DFT results

According to DFT (r2SCAN), a (102) slab of OsScHo (Pnma) has an E_surf of 1.34 J m-2.
According to DFT (r2SCAN), a (110) slab of CoTiB3 (Cmcm) (Ti-terminated, with Co beneath) has an E_surf of 3.79 J m-2.
At the DFT (r2SCAN) level, a (0001) slab of PdMgDy (P-62m) shows an E_surf of 1.13 J m-2.
At the DFT (PBEsol) level, a (100) slab of RuPdSrGe2 (I-4m2) (t_film = 6.3 Å) shows an E_surf of 1.42 J m-2.
At the DFT (r2SCAN) level, the (100) surface of Sc5Ge2Te2 (Cmce) (ending in Te over 2 Sc) shows an E_surf of 0.44 J m-2.
At the optB88-vdW level, a (111) slab of In8Ag3Au (Pm-3m) (t_film = 7.6 Å) (remark: doubtful: it includes the strain energy of another functional's geometry) shows an E_surf of 0.57 J m-2.
At the DFT (r2SCAN) level, a (001) slab of Al5Co6Si (Cmmm) (terminated by a half layer of Al, with 3 Co beneath) shows an E_surf of 2.99 J m-2.
According to r2SCAN+rVV10, a (113) slab of Cd2AuRh3Y2 (P-4m2) has an E_surf of 1.50 J m-2.
At the r2SCAN+rVV10 level, a (11-20) slab of ordered Mg0.25Hg0.75S0.75Se0.25 (R3m) (t_film = 8.3 Å) (remark: doubtful: it includes the strain energy of another functional's geometry) shows an E_surf of 0.39 J m-2.
According to DFT (r2SCAN), a (112) slab of Ruddlesden–Popper Sn2Ba3O7 (terminated by a half layer of BaO, with Sn beneath) has an E_surf of 1.53 J m-2.
At the DFT (r2SCAN) level, a (10-12) slab of RuBiSbO6 (P-31c) (terminated by 2 O, with 2 O and RuSb beneath) shows an E_surf of 0.78 J m-2.
According to DFT (r2SCAN), a (101) slab of Ga6Sr5O14 (P2_1/c) (terminated by a half layer of O, with a half layer of O and O beneath) has an E_surf of 0.97 J m-2.
According to DFT (r2SCAN), a (10-12) slab of Hf5Si3B (P6_3/mcm) has an E_surf of 2.16 J m-2.
At the DFT (r2SCAN) level, a (332) slab of Ga4Ni4La3 (I-43m) shows an E_surf of 1.30 J m-2.
According to DFT (r2SCAN), a (11-2) slab of AlCo3Si5 (C2/c) (non-spin-polarized) has an E_surf of 1.66 J m-2.
At the MACE-MPA-0 (machine-learned potential) level, the (10-10) surface of LaIrSn (P-62m) (19.3 Å film) shows an E_surf of 1.02 J m-2.
According to SG4, a (11-20) slab of AlAg3 (R-3m) (t_film = 5.8 Å) (remark: doubtful: it includes the strain energy of another functional's geometry) has an E_surf of 1.17 J m-2.
According to SCAN+rVV10, a (110) slab of Mo3Ti (Fm-3m) (t_film = 6.6 Å) (remark: doubtful: it includes the strain energy of another functional's geometry) has an E_surf of 3.07 J m-2.
According to DFT (r2SCAN), a (100) slab of ZnRuY2 (P4/mmm) (terminated by a half layer of Y, with RuZn beneath) has an E_surf of 1.66 J m-2.
According to r2SCAN+rVV10, the (010) surface of Zn(N3)2 (P21/c) has an E_surf of 0.19 J m-2.
At the DFT (r2SCAN) level, the (11-1) surface of Bi15O21(BO3) (P1) shows an E_surf of 0.18 J m-2.
According to DFT (r2SCAN), the (100) surface of Er2ReB6 (Pbam) (ending in B over half a plane of B and Er) has an E_surf of 2.84 J m-2.
According to DFT (r2SCAN), a (103) slab of Zn2SrSb2 (I4/mmm) has an E_surf of 0.30 J m-2.
According to DFT (r2SCAN), a (110) slab of Al3PtNd (I4mm) has an E_surf of 1.52 J m-2.